Formula  Space group  Case  Functional  Result
CuPuCl6  C2/m  -  r2SCAN+rVV10  magnetisation μ_0M 0.17 T
YNi2Sn  Fm-3m  -  r²SCAN  average atomic basin volume of yttrium from Bader analysis 13.8 Å3; average atomic basin volume of nickel from Bader analysis 15.8 Å3; average atomic basin volume of tin from Bader analysis 21.4 Å3
monoclinic EuCl4  C2/m, No. 12  -  r2SCAN+rVV10  cell volume per atom 32.1 Å³/atom
hexagonal YPdP  P63/mmc, No. 194  -  HSE  calculated energy band gap 0.00 eV
orthorhombic Zr6IrC4  Cmcm, No. 63  -  r²SCAN  unscreened plasma energy of the conduction electrons 2.36 eV; lowest principal unscreened plasma frequency 1.75 eV; first (lowest) plasmon energy 19.05 eV; α_s (opaque sample) 47 %; daylight transmittance of a 10 nm film 33 %; width of the hyperbolic region 0.00 eV
monoclinic Cs3TiTe3  C2/m, No. 12  -  r2SCAN+rVV10  electron occupation of the 5p subshell per cesium atom 6.0; occupied Cs 5p band centre relative to the VBM -9.65 eV; electron occupation of the 3d subshell per titanium atom 2.8; occupied Ti 3d band centre relative to the VBM -1.74 eV; electron occupation of the 5s subshell per tellurium atom 1.8; occupied Te 5s band centre relative to the VBM -10.91 eV
Y2NiGa  P4/mmm  -  r²SCAN  volume-normalized absorption cross section of a small nanosphere in water (400–700 nm) 16 μm²/μm³; volume-normalized absorption cross section of a small nanosphere in water (700–1350 nm) 6.8 μm²/μm³
rhombohedral zinc hexafluorostannate (ZnSnF6)  R-3, No. 148  -  r²SCAN  ab-plane effective electron mass 0.57 m₀; electron mass parallel to the c-axis 0.51 m₀
Na2HgGeSe4  I-42m  -  PET-OMAD-S (machine-learned potential)  C44 7.85 GPa; Poisson's ratio ν_H in the Hill approximation 0.329; longitudinal wave speed c_L in a polycrystal 2.781 km s⁻¹; polycrystalline shear wave velocity 1.406 km s⁻¹; Debye temperature Θ_D from the average sound velocity 163.5 K
BN  F-43m  C on N's site next to Mg on B's site  HSE  association energy (p-type limit, E_F = E_v, > 0 is attractive) 1.44 eV; association energy (E_F = E_v + E_g/2, > 0 is attractive) -1.12 eV; association energy (n-type limit, E_F = E_c, > 0 is attractive) -2.32 eV; association energy (neutral defects, > 0 is attractive) 1.79 eV
monoclinic AcRuO4Br  C2/m, No. 12  -  r²SCAN  electron density-of-states effective mass 12 m₀; CB effective density of states at 300 K 1.1e+21 cm^-3; energy separation to the next conduction band of the same spin 0.00 eV; hole effective mass 7.2 m₀; hole DOS mass m_dh 6.0 m₀; effective density of states in the valence band at 300 K 3.7e+20 cm^-3
rhombohedral Na2LiTaNb2O6  R3m, No. 160  temperature: 300  Boltzmann equation in r2SCAN  κ_l,avg (300 K, phonon BTE, r2SCAN) 19.31 W/m-K; lowest directional κ_L at 300 K (r2SCAN) 2.24 W/m-K; κ_ph anisotropy (most conductive over least conductive direction) at T = 300 K in r2SCAN 12.4; mean relative phonon linewidth at 300 K (r2SCAN) 1.6 %; ratio of coherence conductivity κ_c to total lattice thermal conductivity κ_L at 300 K (BTE with the r2SCAN functional) 1.50 %
TiCr2 on top of cadmium selenide (10-10)  -  -  r²SCAN  interface energy E_int 0.31 J/m2
trigonal KLiRuCl6  P-31c, No. 163  -  r2SCAN+rVV10 shifted to the HSE06 gap  calculated optical absorption onset relative to E_g 0.01 eV; direct absorption onset at α = 10 μm⁻¹ 1.84 eV; α at 589 nm (direct transitions only) 3.8 per μm; ideal solar cell efficiency for a 0.5 μm thick absorber with direct absorption only 13.1 %
tetragonal Rb4TlBr6  P4/mnc, No. 128  -  r2SCAN+rVV10  cell volume per atom 34.4 Å³/atom
β-Ga2O3  C2/m  Be on Ga's site next to Mg on Ga's site  r²SCAN  acceptor ionization energy (0/-) 0.31 eV; (-/2-) thermodynamic transition level above the valence band edge 0.90 eV